Calculated properties

Calculations on monoclinic InAl2As2Sb (space group Cm) with MACE-MPA-0+D3(BJ) (machine-learned potential) yield a unit cell volume (Z = 2) of 315.3 Å³.

Calculations on double perovskite Ba2TbOsO6 with DFT (r2SCAN) yield a cell volume (Z = 4) of 591.6 Å³.

Calculations on ZrNbHgC (space group P-3m1) with DFT (r2SCAN) yield a unit cell volume of 135.4 Å³ and a number of formula units Z of 2.

Calculations on Li2Fe5(PO4)4 (space group P-1) with r2SCAN+U yield a unit cell volume of 314.8 Å³, a number of atoms in the cell of 27 and a volume per atom of 11.66 Å³.

With r2SCAN+U, we obtain for monoclinic Mn2As2O7 (space group C2/m) a cell volume V (22 atoms) of 279.8 Å³.

Calculations on Ba2HOBr (space group Cmme) with r2SCAN+rVV10 yield a unit-cell volume (20 atoms) of 514.2 Å³ and a volume per atom of 25.71 Å³.

Calculations on monoclinic YBS3 (space group C2/m) with r2SCAN+D3(BJ)-ATM+SOC yield a cell volume V of 359.1 Å³ and a number of formula units Z of 4.

With DFT (r2SCAN), we obtain for Ca2Y3Ge3 (space group P63/mcm) a cell volume V of 413.6 Å³ and a number of formula units Z of 2.

Calculations on rock-salt SrSe (space group Fm-3m) with DFT (PBEsol) yield a conventional cell volume (8 atoms) of 238.8 Å³.

Calculations on monoclinic Sc4Fe2Si3B (space group Cm) with DFT (r2SCAN) yield a conventional cell volume of 311.6 Å³ and a number of formula units Z of 2.

With DFT (PBE), we obtain for BaPdO2 (space group P4/mmm) a cell volume V (Z = 1) of 67.13 Å³.

With PET-OMAD-S (machine-learned potential), we obtain for Tl4As3Bi (space group P-43m) a cell volume (Z = 1) of 261.4 Å³ and a volume per atom of 32.67 Å³.